## monoclinic ordered Ge$_{0.5}$Si$_{0.5}$SSe (C2)
r²SCAN results
remark: without LO-TO splitting
top optical phonon: 517 cm⁻¹

## cubic NaLiAgSb (F$\bar{4}$3m)
PET-MAD-S 1.6 (machine-learned potential) results
remark: without LO-TO splitting
top optical phonon: 256 cm⁻¹

## trigonal GeBi$_{4}$Te$_{7}$ (P$\bar{3}$m1)
DFT-LDA results
remark: without LO-TO splitting
top optical phonon: 151 cm⁻¹

## tetragonal ordered Hf$_{0.5}$Zr$_{0.5}$TiVRu (P$\bar{4}$m2)
GGA-PBEsol results
remark: not the ground state; without LO-TO splitting
top optical phonon: 238 cm⁻¹

## hexagonal SrGa$_{3}$Al$_{9}$O$_{19}$ (P6$_{3}$/mmc)
r²SCAN results
remark: without LO-TO splitting
top optical phonon: 854 cm⁻¹

## Tl3NbS4 (I-43m)
r2SCAN+rVV10 results
remark: without LO-TO splitting
top optical phonon: 420 cm⁻¹

## triclinic MgCrO$_{3}$ (P$\bar{1}$)
r2SCAN+U results
remark: without LO-TO splitting
top optical phonon: 702 cm⁻¹

## In2TiF6 (C2/m)
r2SCAN+U+rVV10 results
remark: has imaginary modes; without LO-TO splitting
top optical phonon: 594 cm⁻¹